Computed values

We ran RPBE on B31 RhSi (011) and found that its adsorption energy of OH by RPBE is -0.93 eV, its adsorption energy of COOH by RPBE is -0.75 eV and its adsorption energy of OH less that of COOH by RPBE is -0.18 eV.